Computed values

According to BLYP, CaZnOS (P63mc) has a formation energy of -2.0 eV per atom.
According to r2SCAN+rVV10, monoclinic Ga2TeSe2 (Cc, monoclinic) has an electrons per atom (filled shells, Ga 4s) of 1.1, a band centre from the valence band top (filled shells, Ga 4s) of -7.17 eV, an electrons per atom (filled shells, Ga 4p) of 1.8, an electrons per atom (filled shells, Te 5s) of 1.7, a band centre from the valence band top (filled shells, Te 5s) of -10.92 eV and an electrons per atom (filled shells, Te 5p) of 4.2.
According to DFT-r2SCAN, tetragonal MnMg3O4 (I4/mmm, tetragonal) has a mean field temperature of 276 K, a Curie Weiss temperature of -281 K and a fastest magnon speed of 13 km/s.
At the r2SCAN+U level, monoclinic K2Co(HPO3)2·2H2O (C2/m, monoclinic) shows an electron density of states mass of 26 m_e, an effective density of conduction states at 300 K of 3.3e+21 per cm³, a distance to the next conduction band of its spin of 0.97 eV, a hole mass of 4.4 m_e, a hole density of states mass of 10 m_e and an effective density of valence states at 300 K of 7.9e+20 per cm³.
At the r2SCAN+rVV10 level, monoclinic C19H17N (P21, monoclinic) shows an electrons per atom (filled shells, C 2p) of 2.9, a band centre from the valence band top (filled shells, C 2p) of -4.80 eV, an electrons per atom (filled shells, H 1s) of 0.7, a band centre from the valence band top (filled shells, H 1s) of -5.72 eV, an electrons per atom (filled shells, N 2p) of 3.6 and a band centre from the valence band top (filled shells, N 2p) of -3.29 eV.
According to r2SCAN+rVV10, YBiSe3 (R3m) has a vibrational free energy (50 K) of 22 meV/atom, a vibrational free energy (100 K) of 15 meV/atom, a vibrational free energy (200 K) of -11 meV/atom, a vibrational free energy (298 K) of -48 meV/atom, a vibrational free energy (600 K) of -207 meV/atom and a vibrational free energy (1000 K) of -478 meV/atom.
At the DFT-r2SCAN level, a Va_O^0 center in monoclinic TaTiLuO6 (P21/c, monoclinic) (O-rich limit) shows a formation energy of 6.2 eV.
According to r2SCAN with HSE06 band edges, a W_As center in trigonal SrAs2O6 (P-31m, trigonal) (remark: further charges may be stable) has a zero phonon line (hole capture at charge 0) of 3.62 eV, a relaxation energy (hole capture at charge 0) of 0.97 eV, a mean phonon energy (hole capture at charge 0) of 80 meV, a lower bound on the Huang Rhys factor (hole capture at charge 0) of 12.1 and an emission peak if radiative (hole capture at charge 0) of 2.65 eV.